| compound | symmetry | method | result |
|---|---|---|---|
| GaMoO4F | P4/nmm, No. 129 | r²SCAN | m* of holes parallel to the (001) plane 2.4 mₑ; hole effective mass along [001] 2.5 mₑ |
| ZnGa2TeO6 | C2/c | r²SCAN | m_h* at 21° from [101] 2.5 mₑ; hole effective mass along the b axis 5.3 mₑ; m_h* at 13° from [10−1] 5.5 mₑ |
| Pb2PoI2 | R-3m, No. 166 | r2SCAN+rVV10 | m* of holes parallel to the (001) plane 0.53 mₑ; hole effective mass along [001] 1.5 mₑ |
| CaCuAsO4 | Imma, No. 74 | r²SCAN | hole mass along the a-axis 0.59 mₑ; hole effective mass along [001] 3.1 mₑ; hole effective mass along the b axis 5.5 mₑ |
| AcScUO6 | P-31c, No. 163 | r²SCAN | m* of holes parallel to the (001) plane 3.3 mₑ; hole effective mass along [001] 1.7 mₑ |
| Cs3Y2I9 | P6_3/mmc, No. 194 | r2SCAN+rVV10 | m* of holes parallel to the (001) plane 1.4 mₑ; hole effective mass along [001] 4.9 mₑ |
| Na2(SH)(SeH) | Pmc2_1, No. 26 | r²SCAN | hole effective mass along [001] 0.60 mₑ; hole effective mass along the b axis 4.9 mₑ |
| Ba3SiBr2 | C2/m, No. 12 | r2SCAN+rVV10 | hole effective mass at 5° from the a axis 1.4 mₑ; hole effective mass along the b axis 1.7 mₑ; hole effective mass at 5 degrees from the direction perpendicular to the ab plane 10 mₑ |
| Fr2PbO3 | Cmcm, No. 63 | r²SCAN | hole effective mass along [001] 4.5 mₑ; hole mass along the a-axis 16 mₑ; hole effective mass along the b axis 21 mₑ |
| FrCuO2 | Cmcm, No. 63 | r²SCAN | hole effective mass along [001] 1.5 mₑ; hole mass along the a-axis 4.1 mₑ; hole effective mass along the b axis 6.8 mₑ |
| RbSm2Ag3Se5 | Cmcm, No. 63 | r2SCAN+rVV10 | hole mass along the a-axis 0.24 mₑ; hole effective mass along [001] 0.95 mₑ; hole effective mass along the b axis 2.3 mₑ |
| C13H18N2O4 | Cc, No. 9 | r2SCAN+rVV10 | m_h* at 19° from [101] 18 mₑ; m_h* at 6° from [10−1] 38 mₑ |
| Y7Ta3O18 | P-1 | r²SCAN | hole effective mass along [1−10] 1.1 mₑ; hole effective mass along [110] 2.7 mₑ; hole effective mass along [001] 14 mₑ |
| C16H12Cl4N2 | P21/c | r2SCAN+rVV10 | hole effective mass along the b axis 2.6 mₑ |
| Cs4Ga5Al | C2, No. 5 | r²SCAN | m_h* at 21° from [101] 1.2 mₑ; hole effective mass along the b axis 4.1 mₑ; m_h* at 2° from [10−1] 7.1 mₑ |
| YHBrCl | P-6m2, No. 187 | r2SCAN+rVV10 | m* of holes parallel to the (001) plane 2.1 mₑ; hole effective mass along [001] 5.8 mₑ |
| Co4TeO8 | P-1 | r2SCAN+U | m_h* at 3° from [110] 1.6 mₑ; m_h* at 2° from [1−10] 2.5 mₑ; hole effective mass at 2 degrees from the direction perpendicular to the ab plane 15 mₑ |
| BaPb2IF5 | P4/nmm, No. 129 | r²SCAN | m* of holes parallel to the (001) plane 0.68 mₑ |
| Mg30TiVO32 | P4/mmm, No. 123 | r2SCAN+U | hole effective mass along [001] 9.6 mₑ |
| Ag2PbSiS4 | I222, No. 23 | r²SCAN | hole mass along the a-axis 0.31 mₑ; hole effective mass along the b axis 0.37 mₑ; hole effective mass along [001] 0.86 mₑ |
| AlVO4 | Cmcm | r²SCAN | hole mass along the a-axis 1.4 mₑ; hole effective mass along the b axis 2.5 mₑ; hole effective mass along [001] 3.4 mₑ |
| Fr2SeCl4 | I4/mmm, No. 139 | r2SCAN+rVV10 | m* of holes parallel to the (001) plane 28 mₑ |
| MgRh2SnO6 | R3, No. 146 | r²SCAN | m* of holes parallel to the (001) plane 4.3 mₑ; hole effective mass along [001] 2.8 mₑ |
| C17H15BrO2S | P-1, No. 2 | r2SCAN+rVV10 | m_h* at 20° from [1−11] 9.4 mₑ; hole effective mass at 26° from the a* axis 14 mₑ; effective hole mass along a direction 10 degrees from the crystallographic b axis 30 mₑ |